Simulation summary

1. C18H10F2N2O4 (space group P-1, #2): r²SCAN+rVV10 E_form -0.26 eV atom⁻¹
2. Ca2CdWO6 (space group R3): HSE06 hybrid DFT E_form -2.41 eV atom⁻¹
3. CsRb2Na3P2 (space group R-3m, #166): revTPSS E_form -0.26 eV atom⁻¹
4. Ni2GaGe (space group P2_1/m, #11): r²SCAN+rVV10 E_form -0.29 eV atom⁻¹
5. LaSeF (space group P63mc): SCAN E_form -3.19 eV atom⁻¹
6. La2Cu2Ga3 (space group Cmcm, #63): r2SCAN meta-GGA E_form -0.49 eV atom⁻¹
7. Sb2B3N3Te3 (space group P321, #150): r2SCAN meta-GGA E_form -0.81 eV atom⁻¹
8. C12H16CoN2O8 (space group Imm2, #44): r²SCAN+rVV10 E_form -0.53 eV atom⁻¹
9. orthorhombic cadmium tin nitride: r²SCAN+rVV10 E_form 0.05 eV atom⁻¹
10. Fr3InAs2 (space group Ibam, #72): r²SCAN+rVV10 E_form -0.56 eV atom⁻¹
11. KCu2PO4 (space group I-42m): r2SCAN meta-GGA E_form -1.65 eV atom⁻¹
12. BaMn(SeO4)2 (space group R-3, #148): r²SCAN+U E_form -1.62 eV atom⁻¹